Calculated properties

[r2SCAN meta-GGA] Cs2TlSbBr6 (Fm-3m): mean electron effective mass = 0.31 m_e
[GGA-PBEsol] mixed-valence perovskite CsAuI3: mean electron effective mass = 0.15 m_e
[GGA-PBE] wurtzite ZnO (P63mc), +2.25% biaxial strain in the (0001) plane: mean electron effective mass = 0.13 m_e; vs lab value: unstrained ZnO (hexagonal, P63mc): electron mass = 0.27 m_e (300 K)
[GGA-PBEsol] Pb2ZrTiO6 (R3m), -3% uniaxial strain along [0001] (remark: doubtful): mean electron effective mass = 0.50 m_e
[r2SCAN meta-GGA] Cr4NbN5 (P-6m2): mean electron effective mass = 1.11 m_e
[GGA-PBEsol] HfTi3O8 (P2/m), -0.5% biaxial strain in the (001) plane (remark: doubtful): mean electron effective mass = 0.86 m_e
[r2SCAN+rVV10] PtO8ICl (R3) (remark: doubtful): mean electron effective mass = 2.70 m_e
[GGA-PBEsol] LiYTe2 (R-3m): mean electron effective mass = 0.36 m_e
[r2SCAN+rVV10] 4H-stannic selenide (P6_3mc): mean electron effective mass = 0.31 m_e; vs lab value: SnSe2 (trigonal, P-3m1): electron mass = 2.9 m_e (density-of-states)
[GGA-PBE] rutile magnesium difluoride, +2% [001] uniaxial strain, lateral dimensions fixed: mean electron effective mass = 0.53 m_e
[r2SCAN meta-GGA] NaNbS2 (P6_3/mmc), -1.5% [0001] uniaxial strain, lateral dimensions fixed: mean electron effective mass = 0.57 m_e
[DFT-LDA] antifluorite Rb2Te (Fm-3m): mean electron effective mass = 0.28 m_e
[r2SCAN meta-GGA] zinc-blende boron monophosphide: mean electron effective mass = 0.30 m_e; vs lab value: electron mass = 0.67 m_e (zincblende, 300 K)
[GLLB-SC] half-Heusler TiPdSn (F-43m): mean electron effective mass = 0.70 m_e
[rSCAN] TiSn3S8, freestanding sheet, at the lattice parameters of ZrSn3S8: mean electron effective mass = 0.49 m_e
[r2SCAN meta-GGA] Mg3ZnO4 (Pmn2_1): mean electron effective mass = 0.35 m_e